Compound & Symmetry & System & Theory & Remark & Result \\
\hline
trigonal Na2LiRhH6 & P-3m1, no. 164 & +1.6% biaxial strain in the (0001) plane, other dimensions held & PET-MAD-S 1.6 (machine-learned potential) & - & lowest optical-branch frequency at the BZ center (negative for an imaginary mode) -175.5 cm-1 \\
monoclinic CaPdF4 & P21/c, no. 14 & - & DFT-r2SCAN & - & Neel temperature 71 K; T_ord (mean field) 140 K; Curie-Weiss temperature θ_CW -143 K; magnon energy bandwidth 37 meV; spin-wave velocity along the fastest direction 15 km s⁻¹; lowest spin-wave speed c_min 2.4 km s⁻¹ \\
trigonal RbEr(SO4)2 & P-3, no. 147 & - & DFT-HSE06 & 4f levels left out & computed energy band gap 7.7 eV \\
orthorhombic BaMg2MnSe4 & Cmcm, no. 63 & - & r2SCAN+rVV10 & - & average volume of barium atoms by Bader partitioning 26.4 Å^3; average volume of magnesium atoms by Bader partitioning 6.5 Å^3; average volume of manganese atoms by Bader partitioning 13.1 Å^3; average volume of selenium atoms by Bader partitioning 35.7 Å^3 \\
tetragonal Cu2CdGeTe4 & I-42m, no. 121 & - & DFT (LDA) & - & formation energy 0.0 eV/atom \\
hexagonal LaCdTl & P63/mmc, no. 194 & - & DFT-r2SCAN & - & magnetic polarization J 0.041 T; spin polarization at E_F -22 % \\
K4Pm3AcO8 & R-3m & - & DFT-r2SCAN & - & nearest-neighbour bond length d(Pm–O) 2.40 angstrom; nearest-neighbour bond length d(Ac–O) 2.50 angstrom; nearest-neighbour bond length d(K–O) 2.79 angstrom \\
tetragonal BaIrAgGe & P4/nmm, no. 129 & - & DFT-r2SCAN & - & Ge-site V_zz -2.18 ×10²¹ V/m²; EFG asymmetry parameter η at the Ge site 0.00; modulus of the germanium nuclear quadrupole coupling e²Qq/h 10.3 MHz; highest Ge NQR frequency 1.72 MHz \\
hexagonal YV4S8 & P63/mmc, no. 194 & double counting: fixed, bands: pbesol, kelvin: 600 & PBEsol+DMFT at 600 K with a fixed double counting, paramagnetic & - & energy gap from paramagnetic DMFT 0.0 eV; DMFT mass enhancement 1/Z 1.41; DMFT Sommerfeld coefficient C_el/T per formula unit 27.3 mJ/(mol K²); maximum persistent local magnetic moment along one axis in the paramagnetic state (DMFT) 0.34 μ_B; maximum DMFT instantaneous local moment √⟨m_z²⟩ 1.85 μ_B \\
amorphous As7Ge7Te63S23 & - & - & r2SCAN+rVV10 & a learned potential made the glass; the alloy has partly unmixed & material density 4.92 g cm⁻³ \\
triclinic (H3S)(BF4) & P-1, no. 2 & - & r2SCAN+rVV10 & - & electron mass 17° off the a-axis 1.3 m_0; effective mass m_n* for electrons 10° away from [11−1] 2.1 m_0; effective mass m_n* for electrons 5° away from [011] 21 m_0 \\
monoclinic Zr(PO4)F & C2/c, no. 15 & Nb-on-Zr substitution & r2SCAN with HSE06 band edges & - & N_unpaired (q = +1) 0.00; N_unpaired (q = 0) 1; N_unpaired (q = -1) 2 \\